Computed values

Task: estimate the r2SCAN result for tetragonal LaCuP2 in I-4m2, #119.
Answer: volume of the conventional unit cell (Z = 2) 154.5 Å³ and volume per atom 19.32 Å³

Task: estimate the PBEsol result for rhombohedral Ge3Sn2SiN8 in R-3m, #166.
Answer: volume of the conventional unit cell (hexagonal axes) 455.8 Å³, number of atoms in the cell 42 and volume per atom 10.85 Å³

Q: What does LDA give for orthorhombic Pb3SnS4 in Amm2, #38?
A: The volume of the conventional unit cell is 378.5 Å³ and the number of formula units Z is 2.

Task: estimate the r²SCAN+D4 result for orthorhombic BiSeCl in Pnma, #62.
Answer: volume of the conventional unit cell 373.7 Å³ and number of atoms in the cell 12

Task: estimate the r2SCAN result for tetragonal IrPtAg3Al5 in P4mm, #99.
Answer: volume of the conventional unit cell (Z = 1) 154.5 Å³ and volume per atom 15.45 Å³

Task: estimate the PBE result for hexagonal Y2B2Cl in P-6m2, #187.
Answer: volume of the conventional unit cell 78.70 Å³ and number of atoms in the cell 5

Q: What does r²SCAN+U give for monoclinic InWO2 in C2/m, #12?
A: The volume of the conventional unit cell (Z = 2) is 118.3 Å³.

Q: What does HSE06+D3 give for triclinic CuIn4SbF20 in P-1, #2?
A: The volume of the conventional unit cell (Z = 2) is 762.3 Å³ and the volume per atom is 14.66 Å³.